Simulation summary

r2SCAN+rVV10 gives a (011) slab of tellurium dibromide (space group P1) an E_surf of 0.16 J m⁻².

r2SCAN gives ordered Mg0.25Zn0.75S (space group P-4m2) a cell volume per atom of 20.3 Å^3/atom.

r2SCAN predicts that Sr3SF3 (space group R-3) (evaluated at temperature T = 300 K) has a phonon thermal conductivity in the a direction inside one 100 nm grain of 2.5 W/(m·K), a phonon thermal conductivity in the b direction inside one 100 nm grain of 2.5 W/(m·K) and a κL ∥ c (within one 100 nm grain) of 2.6 W/(m·K).

r2SCAN gives PtCuAg2 (space group P4mm) a real part of the dielectric constant at a wavelength of 633 nm of -9.8 and an imaginary part of the dielectric function at 633 nm of 17.

PBEsol predicts that Co7Ru (space group I4/mmm) (remark: doubtful: it relaxed to a cell whose proportions differ from the given one's by over 8%) has a net spin moment of 1.64 μ_B/atom.

r2SCAN gives Ho3Pd3Ga8 (space group Immm) a theoretical density of 9.13 g/cm³, an energy relative to the most stable decomposition products of -1 meV atom⁻¹ and an electronic density of states at the Fermi level N(EF) of 0.34 per eV per atom.

r2SCAN gives CaSi2 (space group P4332) a dNN(Si–Si) of 2.35 Å and a nearest-neighbour bond length d(Ca–Si) of 3.13 Å.

a fit to the RPA's screening (on r2SCAN's bands) predicts that Cu3PSe2S2 (space group Pmn21) has a screening parameter μ of 1.28 Å⁻¹.

r2SCAN gives Y2Ga3Sn (space group Pmm2) a color coordinate L* of 82, a CIELAB a* of 1, a b* (CIELAB color) of 10 and a CIELAB chroma C* of 10.

r2SCAN gives Fe4Zn9 (space group I-43m) a formation energy per atom of -0.03 eV atom⁻¹.

r2SCAN+rVV10 predicts that AuCu3-type TmIn3(100)/cubic Ge(100) has a shortest nearest-neighbour distance across the interface of 2.74 Å and an interface dipole of -0.818 eV.

r2SCAN with HSE06 band edges gives the Re/GaAs(001) interface (remark: this method failed a lab check: a barrier's change between two contacts on one III–V crystal; this method failed a lab check: a barrier's change between two nitrides or other such compounds on Si or Ge) a barrier height ΦBn of 0.75 eV and a barrier height ΦBp of 0.47 eV. In experiments on Re on GaAs, the Schottky barrier for electrons is 0.87 eV (film, 1e+16 carriers per cm³, MOCVD-grown GaAs, metal deposited in UHV, I-V).

r2SCAN+rVV10 predicts that CaCu4Al8 (space group I4/mmm) has a theoretical density of 4.36 g/cm³, an energy relative to the most stable decomposition products of -8 meV atom⁻¹, an E_coh of 4.04 eV atom⁻¹ and an electronic density of states at the Fermi level N(EF) of 0.20 per eV per atom.

r2SCAN predicts that Ag2Ga5 (space group C2/m) has a formation energy per atom of 0.11 eV atom⁻¹.

r2SCAN gives Ga3Am(BO3)4 (space group C2) a μ_Am of 5.46 Bohr magnetons.

r2SCAN gives Sr5MgS6 (space group C2/m) (under uniaxial strain of +2.4% in the [010] direction, other dimensions fixed) a lowest zone-center optical phonon frequency (negative if imaginary) of 52.14 cm⁻¹.

r2SCAN, for the best-conducting or the mean polarisation gives Ni2In-type MnPtGa (remark: above a zero of ε1 at 2.96 eV that is too damped to count) a lowest plasmon resonance energy (max-conductivity or avg. polarization) of 14.81 eV.

Boltzmann equation in r2SCAN predicts that delafossite copper indium oxide (space group R-3m) has a ratio of coherence conductivity κc to total lattice thermal conductivity κL at 300 K (BTE with the r2SCAN functional) of 0.37 %, a κL anisotropy (max/min) at 300 K from the r²SCAN phonon BTE of 1.41, a lattice thermal conductivity along the least conductive direction at 300 K (BTE, r2SCAN) of 26.56 W/(m·K), a mean ratio of phonon line width to phonon frequency at 300 K (DFT-BTE, r2SCAN) of 1.11 % and an average lattice thermal conductivity at 300 K from the Boltzmann transport equation with r2SCAN of 30.20 W/(m·K).

r2SCAN gives a (111) slab of C15 CaNi2 (space group Fd-3m) (terminated by a half-occupied layer of Ni, with Ca beneath) a work function φ of 2.70 eV.

r2SCAN predicts that BaMgRhIn3 (space group Pmma) has an abs(CQ) for Mg of 16.1 MHz, a frequency of the uppermost Mg NQR line of 4.78 MHz, a main component Vzz of the EFG tensor at Rh of -2.69 ×10²¹ V/m² and an EFG asymmetry parameter η at the Rh site of 0.14.

r2SCAN+rVV10 with HSE06 band edges predicts that a Pb(111) coating on SiO2(001) (α-cristobalite type) has a barrier height ΦBn of 3.34 eV.

r2SCAN gives Ba3Rh2Zn4 (space group C2/m) a DOS at EF of 0.53 per eV per atom.

r2SCAN+rVV10 gives CsTbZnSe3 (space group Cmcm) an elastic stiffness constant C11 of 71.2 GPa, an elastic stiffness constant C12 of 16.4 GPa, an elastic stiffness constant C13 of 11.8 GPa, an elastic stiffness constant C22 of 38.1 GPa, an elastic stiffness constant C23 of 12.1 GPa and an elastic stiffness constant C33 of 88.3 GPa.

r2SCAN gives MnRhZnGa (space group F-43m) an absorption cross section per particle volume (C_abs/V) for a small sphere immersed in water, 400 to 700 nm of 20 μm²/μm³ and an absorption cross section per particle volume (C_abs/V) for a small sphere immersed in water, 700 to 1350 nm of 9.8 μm²/μm³.

r2SCAN predicts that Ni5Ir (space group C2/m) has a formation energy per atom of 0.01 eV atom⁻¹.

WC predicts that Ba3As2P (space group P-62m) has a computed Eg (direct) of 0.401 eV.

HSE06 gives monoclinic thallium gallium disulfide a computed smallest direct band-gap energy Eg,dir of 2.38 eV, a computed electronic band gap Eg with SOC included of 2.05 eV and a computed SOC-corrected minimum direct gap of 2.12 eV. In experiments on it, the smallest direct gap is 2.62 eV (monoclinic, single crystal, low temperature, exciton peak plus estimated exciton binding energy, exciton absorption) and the band gap is 2.45 eV (direct).

r2SCAN gives neutral H at an interstitial site (H_{i}) in Ca2RhPd (space group Fm-3m) (32-atom host supercell) a near-Fermi-level density of states (DOS, window half-width ≈ 0.4 eV) of 0.380 states/eV per atom.

r2SCAN predicts that Ag5Cu3 (space group R3m) has a cell volume per atom of 15.3 Å^3/atom.

r2SCAN gives Na3OsO4(OH)2 (space group P21/m) (remark: without LO-TO splitting) a highest Γ-point phonon frequency of 3580 cm⁻¹.

r2SCAN gives Sr2Pb2HoCu3O8 (space group P21/c) an electron mass parallel to the b-axis of 0.71 mₑ, an electron effective mass along [001] of 0.72 mₑ and an electron effective mass along [100] of 2.6 mₑ.

r2SCAN gives KBiCu2F8 (space group I422) a G-modulus of 21.5 GPa, an E-modulus of 57.9 GPa, a Poisson's ratio ν of 0.35, a theoretical density of 5.15 g/cm³, a B of 61.3 GPa and a universal anisotropic index of 0.57.